Calculated properties

Within HSE06, SbS2 (P21, monoclinic) is found to have a computed VBM–CBM gap of 1.71 eV. RbMg(CO3)2 (C2/c, monoclinic) was studied in r2SCAN, where its computed VBM–CBM gap equals 0.00 eV.